Calculated properties

With r2SCAN+rVV10, we obtain for NaTeI4 in I-4m2 an electric field gradient V_zz at Na of 0.06 ×10²¹ V/m², a Na quadrupolar asymmetry parameter η_Q of 0.00, an abs(C_Q) for Na of 0.142 MHz, a highest pure quadrupole resonance frequency of sodium of 0.071 MHz, an electric field gradient V_zz at Te of 30.0 ×10²¹ V/m² and a Te quadrupolar asymmetry parameter η_Q of 0.00.
Calculations on Sr3P4O13 in P-1 with r²SCAN yield a shear modulus of elasticity of 31.9 GPa, an E-modulus of 81.6 GPa, a Poisson's ratio of 0.28, a crystal density of 3.66 g cm⁻³, a bulk modulus under hydrostatic loading of 60.1 GPa and a universal anisotropy index (5G_V/G_R + K_V/K_R − 6) of 1.0.
With r²SCAN, we obtain for K2Na3AuO4 in C2/m a K/μ of 3.06, a v_l of 4.14 km/s, a transverse sound velocity of 1.98 km/s, an average elastic wave velocity v_m of 2.22 km/s, a Debye temperature θ_D of 260 K and a theoretical minimum κ_L of 0.69 W m⁻¹ K⁻¹.
With r²SCAN, we obtain for Zr5Al2Sn in I4/mcm a compression modulus of 105 GPa.
Calculations on LiTlZnBr4 in P21/m with r2SCAN+rVV10 yield a conduction-band effective mass at 7° from the normal to the (001) plane of 0.63 m₀, a conduction-band effective mass along b of 1.2 m₀ and an electron effective mass at 7° from the a axis of 1.2 m₀.
Calculations on Pd3PtAs2 in Cmc21 with r²SCAN yield a per-atom electron population of the occupied As(4p) states of 3.4 and an occupied As 4p band center relative to the Fermi level of -4.86 eV.
With r²SCAN, we obtain for Ca2Pt2Ge3 in Cmcm a formation energy from the elements of -0.8 eV atom⁻¹.
Calculations on Sb3As in Pmm2 with r2SCAN+rVV10 yield an ε_2^inter(3 eV) of 14 and an ε_2^inter(5 eV) of 5.1.